BaCu2Ga (R-3m), (10-14) surface, ending in Cu over BaGa by r2SCAN => workfunction 2.68 eV
C15 HfMo2(111), Hf termination above Mo by r2SCAN => workfunction 3.62 eV
orthorhombic ScAu2Si(001) (Cmcm), 3.5-Å-thick slab by PBEsol => workfunction 4.66 eV
SbSe2, Bi substituting for Se (3-fold site) in a sheet, 1 in 48 by LDA (remark: doubtful) => workfunction 5.09 eV
tetragonal Sc4Ir3Zn(102) (I4/mmm) by r2SCAN => workfunction 3.40 eV
RhPt2B (Pmmn), (100) surface, 8.3 Å film by HSE12s (remark: doubtful: the cells may differ in a second way, such as a distortion that only some of them made, so their differences needn't come from the stated change) => workfunction 5.27 eV
tetragonal ordered Ta0.5Nb2.5Sb(101) (P-4m2), 2 Sb termination above TaNb by r2SCAN => workfunction 4.43 eV
monoclinic Ca6Ag3Ge5(001) (Cm), CaGe termination above CaGe, CaGe, CaGe and Ca by r2SCAN => workfunction 3.41 eV